First-principles data

With DFT-PBEsol, we obtain for Ga₄AlN₄Sb (Imm2, no. 44) an average DOS within approximately ±0.4 eV of the Fermi level of 0.133 states/eV per atom and a highest Gamma-point phonon wavenumber of the calculated cell of 644.9 cm-1.
Calculations on zinc incorporated on the silicon sublattice in Mn₂Ni₃Si (P6₃/mmc, no. 194) (substituted fraction x = 1/6) with DFT (r2SCAN) yield an average DOS within approximately ±0.4 eV of the Fermi level of 0.481 states/eV per atom, a DOS spin polarization near E_F of -14.47 %, a cell spin magnetic moment of 53.03 μB and a largest single-site spin moment (m_max) of 3.979 μB.
With hybrid DFT (HSE06), we obtain for Ga substituting for Al (site 2 of 3) in La2Ir3CuAl4 (C222) (1 in 12) an average DOS within approximately ±0.4 eV of the Fermi level of 0.492 states/eV per atom.
With DFT (r2SCAN), we obtain for silver incorporated on the rhodium sublattice in BaRhIrSn₂ (P4/nmm, no. 129) (doped with 25% silver) an average DOS within approximately ±0.4 eV of the Fermi level of 0.643 states/eV per atom.
Calculations on Y₃AlO (Pm3̄m, no. 221) with OFR2 yield an average DOS within approximately ±0.4 eV of the Fermi level of 0.587 states/eV per atom.
With DFT (r2SCAN), we obtain for titanium incorporated on the niobium sublattice (site 2 of 5) in Nb₅CrCN₅ (Pm, no. 6) (substituted fraction x = 1/10) (remark: not the ground state) an average DOS within approximately ±0.4 eV of the Fermi level of 0.375 states/eV per atom, a DOS spin polarization near E_F of 6.46 %, a cell spin magnetic moment of 5.785 μB and a largest single-site spin moment (m_max) of 2.744 μB.
Calculations on a neutral Pd-on-Si antisite in SrMgPdSi2 (I-4m2) (25-atom cell) with TM yield an average DOS within approximately ±0.4 eV of the Fermi level of 0.401 states/eV per atom.
With optB88-vdW, we obtain for BaMn₂Al₉ (P6/mmm, no. 191) an average DOS within approximately ±0.4 eV of the Fermi level of 0.495 states/eV per atom, a DOS spin polarization near E_F of -22.38 % and a largest single-site spin moment (m_max) of 1.384 μB.